First-principles data

Calculations on the (10-10) face of Zr2N [P-3m1] (film thickness 8.5 Å) with r²SCAN yield a density of states within about 0.2 eV of the Fermi energy of 1.140 states/eV per atom.
With GGA-PBEsol, we obtain for CaMn2C2 [Fddd] (spins alternating (010) planes) a density of states within about 0.2 eV of the Fermi energy of 1.103 states/eV per atom, a largest single-site spin moment (m_max) of 0.000 μ_B and a total energy relative to the ferromagnetically initialized calculation of 36.99 meV per Mn atom.
Calculations on InAl3N3As [P3m1] with WC yield a density of states within about 0.2 eV of the Fermi energy of 0.113 states/eV per atom.
Calculations on a freestanding sheet of InAlTe3 [R3m] (1L nanosheet) with vdW-DF3-opt1 yield a density of states within about 0.2 eV of the Fermi energy of 0.349 states/eV per atom.